Computed values

r²SCAN run on Hf6 P1 Si2 (No. 189) finished: formation energy = -0.9 eV per atom
r2SCAN+U run on Bi1 Mn1 O3 (No. 15) finished: formation energy = -1.7 eV per atom